DFT results

Compound	Space group	Case	Method	Remark	Formation energy E_f [eV]
TiSn₄S₅Se₅	-	neutral vacancy on the Se sublattice (site 1 of 5) in a sheet, 30 atoms per supercell, pure elements as reference	hybrid DFT (HSE06)	-	1.42
Ti4CoBi2	C2/c	neutral Co vacancy, 28-atom cell, from the pure elements	DFT (r2SCAN)	-	2.90
AgAlO₂	P6₃/mmc, #194	neutral vacancy on the O sublattice, O-rich limit	DFT-PBEsol	-	4.71
Pb₅Sn₃SSe₇	Pm, #6	neutral Pb on the Se site (site 1 of 7), 32 atoms per supercell, pure elements as reference	hybrid DFT (HSE06)	doubtful: it includes the strain energy of another functional's geometry	2.65
ordered Sn₀.₁Si₀.₉	I4̄, #82	neutral Sn self-interstitial, 30-atom host supercell, Sn-rich regime	DFT-PBEsol	-	3.65
Pd3Au12In	P4/mmm	neutral Au vacancy (site 4 of 5), 32-atom cell, from the pure elements	PET-OMAD-S (machine-learned potential)	-	1.07
LaAsO4	I41/a	neutral O vacancy, O-rich	DFT (r2SCAN)	-	3.03
Sr3LaFe4O12	Im-3m	neutral C interstitial, 40-atom cell, from the pure elements	hybrid DFT (HSE06)	doubtful: it includes the strain energy of another functional's geometry	-0.83
La₂ScZrAs₄	P2/m, #10	neutral vacancy on the La sublattice (site 2 of 2), 32 atoms per supercell, pure elements as reference	BEEF-vdW	doubtful: it includes the strain energy of another functional's geometry	4.22
Ag₂SnTe₃	Cc, #9	neutral vacancy on the Sn sublattice, 36 atoms per supercell, pure elements as reference	DFT (r2SCAN)	doubtful: it includes the strain energy of another functional's geometry	1.77
CoNiGe	P63/mmc	neutral Ni vacancy, Ni-rich	DFT (r2SCAN)	-	0.27
GaS	C2/m, #12	neutral vacancy on the Ga sublattice (site 1 of 3), 36-atom host supercell, S-rich regime	DFT (LDA)	doubtful: it includes the strain energy of another functional's geometry	1.93